First-principles data

crystal; space group; functional; result
Pd5Zr3; P4/mmm; PET-OMAD-S (machine-learned potential); "Voigt–Reuss–Hill shear modulus 40.31 GPa; Young's modulus (Voigt–Reuss–Hill average) 110.9 GPa; elastic stiffness c11 173.8 GPa; elastic stiffness c12 154.2 GPa; elastic stiffness c13 110.1 GPa; elastic stiffness c33 245.0 GPa"
CuPd3; Pm-3m; EAM (force field); "Voigt–Reuss–Hill shear modulus 50.62 GPa; Young's modulus (Voigt–Reuss–Hill average) 138.7 GPa; elastic stiffness c11 214.4 GPa; elastic stiffness c12 158.7 GPa; elastic stiffness c44 75.45 GPa; Voigt-Reuss-Hill Poisson ratio ν_VRH 0.370"
TiNiPt2Al2; Amm2; PET-OMat-S (machine-learned potential); "Voigt–Reuss–Hill shear modulus 60.37 GPa; Young's modulus (Voigt–Reuss–Hill average) 161.7 GPa; Voigt-Reuss-Hill Poisson ratio ν_VRH 0.339; v_L (polycrystal) 4.835 km/s; polycrystalline shear wave velocity 2.386 km/s; Debye temperature from elastic wave velocities 328.0 K"
Ge2MgNdPt; I-4m2; PET-OMat-S (machine-learned potential); "Voigt–Reuss–Hill shear modulus 48.56 GPa; Young's modulus (Voigt–Reuss–Hill average) 124.0 GPa; elastic stiffness c11 151.0 GPa; elastic stiffness c12 55.36 GPa; elastic stiffness c13 66.23 GPa; elastic stiffness c33 154.5 GPa"